Computed values

crystal  space group  functional  spin contribution to the total magnetic moment with SOC [μB per formula unit]
La4GeCBi  Cmcm  r2SCAN  0.36
Pd-Pt-Au compound Pd3Pt3Au2  C2/m  r2SCAN  0.00
La-Au-Sn compound La2AuSn2  C2/m  r2SCAN  0.83
In8IrO8  Fm-3m  r2SCAN  0.85
Ni8InSn2  Immm  r2SCAN  0.46
Fr6I2Cl3  C2/m  r2SCAN+rVV10  0.94
Sr3LaAl3TaO12  Amm2  r2SCAN  0.98